Q: What does RPBE give for the (110) surface of chalcopyrite AgGaS2 (space group I-42d) (remark: on (110), C next to Ga, H to Ga and S)?
A: The barrier to splitting gaseous CH4 in RPBE is 1.935 eV and the transition-state energy for splitting CH4 in RPBE is 1.94 eV.